Simulation summary

We ran r2SCAN on TaCo3 (I4/mmm) and found that its net magnetic moment is 2.6 μB/formula unit.